| formula | space group | theory | compression modulus [GPa] |
|---|---|---|---|
| Ga2Co3Mn | Cmmm | SevenNet-0 (machine-learned potential) | 186 |
| Sc6In2CN | Fm-3m | r2SCAN | 109 |
| Zr2O9As2 | Cmce | r2SCAN | 139 |
| RuTiTe | F-43m | r2SCAN+rVV10 | 163 |
| BiSrBaBr | R-3m | PBEsol | 26 |
| Al4CoB2O10 | P2_1/c | r2SCAN+U | 232 |
| Co3Fe13 | Pm-3m | r2SCAN | 196 |
| Ti2TaZn | P4/mmm | r2SCAN | 120 |